| Compound | Space group | Theory | Remark | Computed optical band gap (G0W0-BSE) [eV] | Lowest G₀W₀-BSE excitation energy at Q = 0 [eV] |
|---|---|---|---|---|---|
| Hg2Cd2ZnSe5 | C2 | G0W0 with the Wannier-Mott model (from r²SCAN) | with the binding by the Wannier-Mott model | 0.93 | 0.93 |